DFT results

Compound  Symmetry  Theory  Remark  Result
MnIrCo4  No. 216  r²SCAN+rVV10  another spin order may be lower  net moment 12.01 μB/formula unit
TaMn4Al  F-43m  r2SCAN  -  magnetic moment 0.00 μB per formula unit
Fe2Co  No. 63  r2SCAN  -  magnetic moment per formula unit 7.4 μB
Si2BON3  No. 11  r2SCAN  -  magnetic moment 0.00 μB/formula unit
Sr3V2O5Br2  No. 139  PBEsol  another spin order may be lower  total spin moment 3.99 μB/formula unit
ErGa  No. 63  r2SCAN  4f moments left out  net magnetic moment 0.2 μB per formula unit
calcite-type CoCO3  -  r2SCAN  -  net magnetic moment per f.u. 0.00 Bohr magnetons
CoIn2Cu  No. 123  LDA  not the ground state  total spin moment 0.56 μB per formula unit
Mg4V6O13  C2  PBE+U  -  total magnetic moment 0.00 μB per formula unit
CoGa2O5  No. 58  r²SCAN+U  -  total magnetic moment per formula unit 0.00 μB
rock-salt DySb  -  r2SCAN  4f moments left out  magnetic moment per formula unit 0.00 μB
TiPbB  Cmmm  r2SCAN  -  magnetic moment per formula unit 0.00 μB
RuPd  No. 166  r2SCAN  -  magnetic moment per formula unit 0.00 μB
Fe8Pt4NiPd  No. 38  r²SCAN-L  another spin order may be lower  total spin moment 23.26 μB per formula unit
Cu9Sn8  No. 42  r2SCAN  -  net moment per formula unit 0.00 μB
InTe  Fm-3m  r2SCAN  -  magnetic moment 0.00 μB/formula unit